B2PSb in R3m, (0001)-plane biaxial strain: +4.5% / r²SCAN (remark: doubtful: two programs disagree under PBEsol) / lattice thermal conductivity across the c axis at 300 K: 56.64 W/(m K)